Computed values

[r²SCAN] B1 Co2 Fe1 Hf1 in P4/mmm: maximum ρλ over the transport axes = 26.8 ×10⁻¹⁶ Ω m², current spin polarisation P = -10 %
[r²SCAN] Ir2 Pt1 Zn8 in Cmmm: maximum ρλ over the transport axes = 20.5 ×10⁻¹⁶ Ω m²
[r²SCAN] Al1 Au1 Ga2 Sr1 in Imm2: maximum ρλ over the transport axes = 17.1 ×10⁻¹⁶ Ω m²
[r²SCAN] Al1 Ca1 Cu1 Zn1 in R3m: maximum ρλ over the transport axes = 25.3 ×10⁻¹⁶ Ω m²
[r²SCAN] MAX-phase Mo2GaC: maximum ρλ over the transport axes = 16.2 ×10⁻¹⁶ Ω m²
[r²SCAN] Cu1 Ge1 La2 in P2_1/m: maximum ρλ over the transport axes = 62.4 ×10⁻¹⁶ Ω m²
[r²SCAN] B6 Ta1 Zr2 in P6/mmm: maximum ρλ over the transport axes = 10.2 ×10⁻¹⁶ Ω m²
[r²SCAN] Co5 Cu1 in Amm2: maximum ρλ over the transport axes = 10.7 ×10⁻¹⁶ Ω m², current spin polarisation P = 77 %